Task: estimate the r²SCAN result for Ce(PO<sub>4</sub>)Cl [C2/m].
Answer: E(VB) − E(VB−1) 0.13 eV

Q: What does r²SCAN give for InNbO<sub>4</sub> [Cmmm]?
A: The E(VB) − E(VB−1) is 0.48 eV.

Task: estimate the r²SCAN result for Cu2ZnSiTeSe3 [Cm].
Answer: E(VB) − E(VB−1) 0.04 eV

Q: What does r2SCAN+rVV10 give for C<sub>6</sub>H<sub>16</sub>Cl<sub>2</sub>N<sub>2</sub> [P2<sub>1</sub>/c]?
A: The E(VB) − E(VB−1) is 0.00 eV.

Task: estimate the r²SCAN result for Rb3SrPb2F9 [P-3m1].
Answer: E(VB) − E(VB−1) 1.75 eV

Task: estimate the r²SCAN result for CuScSnS4 [Imma].
Answer: E(VB) − E(VB−1) 0.00 eV

Task: estimate the r2SCAN+rVV10 result for Sr3InAs3 [Pnma].
Answer: E(VB) − E(VB−1) 0.00 eV

Q: What does r²SCAN give for Ba<sub>3</sub>B<sub>6</sub>O<sub>11</sub>(OH)<sub>2</sub> [Pc]?
A: The E(VB) − E(VB−1) is 0.00 eV.

Task: estimate the r2SCAN+rVV10 result for CsReBrCl3 [No. 40].
Answer: E(VB) − E(VB−1) 0.00 eV

Task: estimate the r2SCAN+rVV10 result for C<sub>7</sub>H<sub>12</sub>Cl<sub>2</sub>O [P-1].
Answer: E(VB) − E(VB−1) 0.01 eV

Q: What does r2SCAN+rVV10 give for CsTl<sub>2</sub>InCl<sub>4</sub> [P2/m]?
A: The E(VB) − E(VB−1) is 0.80 eV.

Task: estimate the r2SCAN+rVV10 result for Rb<sub>4</sub>Pm<sub>3</sub>HoS<sub>8</sub> [R-3m].
Answer: E(VB) − E(VB−1) 0.00 eV

Task: estimate the r²SCAN result for NiIn<sub>10</sub>S<sub>10</sub> [Pbam].
Answer: E(VB) − E(VB−1) 0.13 eV

Task: estimate the r²SCAN result for ScNbO<sub>4</sub> [Pnc2].
Answer: E(VB) − E(VB−1) 0.01 eV

Task: estimate the r²SCAN result for Sr<sub>2</sub>OsH<sub>6</sub> [Fm-3m].
Answer: E(VB) − E(VB−1) 0.00 eV

Task: estimate the r2SCAN+rVV10 result for C<sub>10</sub>H<sub>9</sub>N [P2<sub>1</sub>/c].
Answer: E(VB) − E(VB−1) 0.00 eV

Q: What does r²SCAN give for GaIrSe<sub>3</sub> [Pnma]?
A: The E(VB) − E(VB−1) is 0.14 eV.

Q: What does r2SCAN+rVV10 give for Rb2CeY2S6 [C2/m]?
A: The E(VB) − E(VB−1) is 0.00 eV.

Q: What does r²SCAN give for Na<sub>4</sub>Y<sub>3</sub>BiS<sub>8</sub> [R-3m]?
A: The E(VB) − E(VB−1) is 0.46 eV.

Q: What does r2SCAN+rVV10 give for BSeCl [C2/m]?
A: The E(VB) − E(VB−1) is 0.07 eV.

Task: estimate the r2SCAN+rVV10 result for Sc(IO3)3 [R-3].
Answer: E(VB) − E(VB−1) 0.00 eV

Q: What does r²SCAN give for Li3PO4 [Pnma]?
A: The E(VB) − E(VB−1) is 0.00 eV.

Task: estimate the r²SCAN result for Ca<sub>2</sub>SnO<sub>4</sub> [Cmce].
Answer: E(VB) − E(VB−1) 0.00 eV

Task: estimate the r²SCAN result for hexagonal Y<sub>2</sub>O<sub>2</sub>S [P-3m1].
Answer: E(VB) − E(VB−1) 0.00 eV